Task: estimate the PBEsol+SOC result for MnBeSe2 (space group #115).
Answer: theoretical band gap 0.1 eV

Task: estimate the r²SCAN+rVV10 result for In2S3 (space group #36).
Answer: E_form -0.8 eV per atom
Measurements on In2S3 (I41/amd) find a formation enthalpy of -85 kcal/mol, or -0.737 eV/atom (298 K).

Task: estimate the full matrix elements in PBEsol, on HSE06's bands result for Cd4OS3 (space group #215).
Answer: μn computed using full matrix elements 660 cm² V⁻¹ s⁻¹ and μh from full matrix elements 24 cm² V⁻¹ s⁻¹

Q: What does r²SCAN+rVV10 give for amorphous SiC0.695 (2.500 g/cm3) (remark: a learned potential made the glass; this method failed its lab check; its conductivities tend to be low)?
A: The kAF (T = 300 K) is 1.00 W m⁻¹ K⁻¹ and the thermal diffusivity coefficient at 300 K is 0.526 mm²/s.

Task: estimate the r²SCAN result for Ni3In7 (space group #229) (remark: metallic, and in good metals electrons carry most of the heat).
Answer: K/G 1.84, compressional wave velocity 4.25 km/s, speed of sound (transverse waves) 2.39 km/s, Debye velocity 2.65 km/s, Debye temperature TD 294 K and κph,min 0.70 W m⁻¹ K⁻¹

Task: estimate the r²SCAN result for NaMgBr2Cl (space group #63).
Answer: theoretical band gap 4.7 eV

Q: What does r²SCAN+U give for ZnMnO2 (space group #166)?
A: The total magnetic moment per atom is 0.0 μB/atom.

Q: What does r²SCAN give for FeNi2Pt9 (space group P4/mmm)?
A: The Js is 0.55 T and the electron spin polarisation at εF is -30 %.

Q: What does r²SCAN give for the (120) surface of K3CuSn4 (space group Pmmn) (remark: perhaps lowered by a distortion)?
A: The surface energy is 0.3 J m-2.

Q: What does r²SCAN give for La8Mg2In (space group #12)?
A: The imaginary part of the dielectric constant due to interband transitions at 0.5 eV is 90, the imaginary part of the dielectric constant due to interband transitions at 0.75 eV is 60, the imaginary part of the dielectric constant due to interband transitions at 1 eV is 45, the imaginary part of the dielectric constant due to interband transitions at 1.25 eV is 38, the imaginary part of the dielectric constant due to interband transitions at 1.5 eV is 32 and the imaginary part of the dielectric constant due to interband transitions at 2 eV is 22.

Q: What does HSE12 give for Ta6CN5 (space group #162)?
A: The mean atomic volume is 11 Å³ per atom.

Q: What does r²SCAN+rVV10 with HSE06 band edges give for a film of P6_3/mmc Be (10-10) on Pnna GeAsSe (001) (remark: this method failed a lab check: a barrier's change between two metals on one substrate)?
A: The φBn is 0.76 eV and the φBp is 1.52 eV.

Task: estimate the HSE result for a Sb antisite on the Ba site (Sb_Ba) in BaSbO(BO3) (space group #62).
Answer: transition level (+1/-3) above Ev 3.02 eV and transition level (+1/-3) below Ec 1.81 eV

Q: What does HSE give for U3Si (space group #221) (remark: doubtful: the k-mesh, or the interpolation on it, may be too coarse)?
A: The average DOS within approximately ±0.2 eV of the Fermi level is 0.807 states/eV per atom.

Q: What does r²SCAN give for La8RuIn2 (space group C2/m)?
A: The real permittivity ε′ at 633 nm is -3.4 and the absorptive part ε2 of the complex permittivity for 633 nm light is 24.

Q: What does r²SCAN give for a statistically disordered mixed crystal of La0.5Y0.5NbO4 (space group #15)?
A: The mixing enthalpy ΔH_mix is 10.2 meV atom⁻¹, the Ω (regular solution model) is 0.244 eV per shared site, the mass per unit volume is 5.71 g cm⁻³ and the unit-cell volume increase over the Vegard value is 0.0 %.

Task: estimate the r²SCAN shifted to the HSE06 gap result for ZnMoO4·H2O (space group #15).
Answer: threshold energy for direct absorption of 1 per micrometer 5.17 eV, theoretical excess of the optical onset over the energy gap 0.29 eV, threshold energy for direct absorption of 10 per micrometer 5.40 eV, direct-transition absorption coefficient α(589 nm) 0.00 per μm and photovoltaic efficiency limit of a 0.5 μm film from direct optical transitions 0.0 %

Task: estimate the r²SCAN+U result for KV(SO4)2 (space group #148).
Answer: magnetic moment at the V site 1.58 Bohr magnetons

Task: estimate the r²SCAN result for Pb2(BO3)Br (space group #150).
Answer: electron DOS effective mass 2.0 m_0, conduction band effective density of states Nc at 300 K 6.9e+19 cm^-3, energy difference between the first and second conduction bands 1.25 eV, hole effective mass mp* 1.3 m_0, density of states effective mass of holes 4.2 m_0 and valence-band effective DOS at 300 K 2.1e+20 cm^-3

Q: What does HSE give for a statistically disordered mixed crystal of Mo0.25Sn0.75O2 (space group #136)?
A: The theoretical band gap is 1.3 eV.

Q: What does HSE give for Ho-site Zr (Zr_Ho) in Ho2Si4CN6 (space group #14) (Wyckoff position 4e at (0.16, 0.09, 0.42)) (remark: 4f levels left out)?
A: The donor level (+1/0) above Ev is 3.22 eV, the donor level (+1/0) below Ec is 1.20 eV, the acceptor level (0/-1) above Ev is 3.96 eV and the acceptor level (0/-1) below Ec is 0.46 eV.

Q: What does r²SCAN give for ScHf2TaCo8 (space group #160)?
A: The DOS at EF is 0.52 per eV per atom.

Task: estimate the r²SCAN result for SrSn3S4 (space group #6).
Answer: total magnetic moment per atom 0.0 μB/atom

Task: estimate the r²SCAN result for Bi3Ni18AsS16 (space group #139).
Answer: DOS at EF 0.26 per eV per atom